Simulation summary

Compound, Space group, Method, Volume of the unit cell [Å³], Number of atoms in the cell
WMo2Si6, No. 21, PET-OMAD-S (machine-learned potential), 238.5, 18